Calculated properties

amorphous Zn0.8Ti0.2O1.2/GaN heterojunction; r²SCAN (remark: a learned potential made the glass); insulator density 4.894 g/cm³; insulator's optical permittivity 4.154
Nb4Mn6NiBe (P-3m1), double counting: fixed, bands: pbesol, kelvin: 600; PBEsol+DMFT at 600 K with a fixed double counting; magnetic ions' share of the states at the poorer edge of the gap by DMFT, taken as 0 if there is no gap or a wide band sets it 0.00 %